crystal, space group, system, experiment, method, remark, net spin moment [μB per atom]
Fe₈MnNi₃, No. 47, -, -, WC, -, 2.15
Cu₆Li₁₁NaSn₆, No. 156, -, -, r2SCAN+rVV10, -, 0.00
Au₂CrPd, No. 123, -, -, LDA+SOC, -, 1.02
AlGaMgTe₄, No. 82, -, -, r2SCAN+rVV10, -, 0.00
CeN₄Na₂Np, No. 10, -, -, r2SCAN, -, 0.00
KLa2FeO6, R-3, -, -, PBEsol+U, -, 0.30
CoFeSi₂Sr(100) surface, No. 119, 11.9 Å thin film, -, PBEsol, -, 0.14
Fe₂TiZr, No. 123, -, -, r2SCAN, -, 0.34
AgAs₂Nd, No. 129, -, -, r2SCAN, 4f moments left out, 0.00
Na3Mn2CrTe6, C2/m, -, -, r2SCAN+rVV10, -, 0.92
MnO₄V₂, No. 14, -, "MnO4V2 (spinel, Fd-3m): saturation moment per atom = 0.3 μB", r2SCAN+U, -, 0.00
IrNZr₃, No. 63, -, -, r2SCAN+rVV10, -, 0.00
La₂NpS₅, No. 62, -, -, r2SCAN, -, 0.00
NdSbSc, No. 139, -, -, r2SCAN+SOC, "doubtful: the cells may be in different spin or electronic states, so their differences needn't come from the stated change", 1.28
NiAl2O5, P4/mmm, -, -, r2SCAN+U, -, 0.33
Hg₃O₆V₂, No. 2, -, -, r2SCAN, -, 0.00
FrMnSe2, C2/c, -, -, r2SCAN+rVV10, -, 0.00
FeIr₄Ni₄, No. 139, -, -, MS1, -, 0.60
Mn3Si, Pm-3m, -, -, LDA, -, 1.09
C₇H₁₀CoN₂O₁₁, No. 2, -, -, r2SCAN+U+rVV10, -, 0.10
Mn₂O₈V₃, No. 12, -, -, r2SCAN+U, -, 0.00
Ag₅F₈La, No. 119, -, -, r2SCAN, -, 0.00
O₄TiW, No. 141, -, -, r2SCAN+U, -, 0.33
Y2Ni12As7, P-6, -, -, r2SCAN+rVV10, -, 0.00
Nb3MoS6, P6322, -, -, r2SCAN, -, 0.00
BCo₂Nb, No. 62, -, -, r2SCAN, the magnetic order is undecided, 0.00
AgCo₄Ni, No. 187, -, -, LDA, -, 1.24
K₂PuS₆Sc₂, No. 12, -, -, r2SCAN+rVV10, -, 0.36
Fe₂Mo₄Si₅, No. 72, -, -, r2SCAN, -, 0.00
mullite-type Bi₂Ga₄O₉, -, -, -, r2SCANh, -, 0.00
CoFeRh, No. 107, -, -, r2SCAN, -, 1.98
CoPb, No. 129, -, -, r2SCAN, the magnetic order is undecided, 0.90